First-principles data

Gd$_3$CuAl$_3$Ge$_2$ (No. 189) was studied in r²SCAN, where its ΔE$_{hull}$ equals 0.0 meV per atom, its cohesive energy E$_c$ equals 4.52 eV/atom, its density of states at the Fermi level equals 0.39 per eV per atom, its band value of the electronic specific heat coefficient equals 8.28 mJ/(mol K²) and its mass density equals 7.01 g/cm^3.
Within r²SCAN+U, AuCrF$_6$ (No. 148) is found to have a lattice vibrational entropy at 50 K of 15.2 J/(mol K), a lattice vibrational entropy at 100 K of 52.8 J/(mol K), a lattice vibrational entropy at 200 K of 128.8 J/(mol K), a lattice vibrational entropy at 298 K of 189.6 J/(mol K), a lattice vibrational entropy at 600 K of 316.0 J/(mol K) and a lattice vibrational entropy at 1000 K of 415.2 J/(mol K).
Hg3BeS4 (I-42m) (element: Hg) was studied in r²SCAN, harmonic, at constant volume, where its harmonic heat capacity C$_V$ at 298 K (r2SCAN) equals 179.2 J/(mol K).
Sr$_5$As$_4$ (No. 64) was studied in r²SCAN+rVV10, where its lattice vibrational entropy at 50 K equals 50.4 J/(mol K), its lattice vibrational entropy at 100 K equals 147.6 J/(mol K), its lattice vibrational entropy at 200 K equals 283.5 J/(mol K), its lattice vibrational entropy at 298 K equals 369.0 J/(mol K), its lattice vibrational entropy at 600 K equals 523.8 J/(mol K) and its lattice vibrational entropy at 1000 K equals 638.1 J/(mol K).